Simulation summary

According to r2SCAN+rVV10, BaAg2SnTe4 (space group I222) has an ωp of 0.45 eV, a root-mean-square Fermi velocity of 3.10 ×10⁵ m/s, a product of electrical resistivity ρ and carrier mean free path λ of 823 ×10⁻¹⁶ Ω m², a lowest plasma frequency ωp of 0.31 eV, a largest intraband plasma frequency of 0.51 eV and a resistivity scaling figure of merit ρλ for the best axis of 661 ×10⁻¹⁶ Ω m². At the r2SCAN+rVV10 level, trigonal Cr₂PtTe₆ (space group P-31m) shows an ωp of 3.00 eV, a root-mean-square Fermi velocity of 4.59 ×10⁵ m/s, a product of electrical resistivity ρ and carrier mean free path λ of 26.5 ×10⁻¹⁶ Ω m², a lowest plasma frequency ωp of 2.10 eV, a largest intraband plasma frequency of 3.36 eV and a resistivity scaling figure of merit ρλ for the best axis of 21.0 ×10⁻¹⁶ Ω m².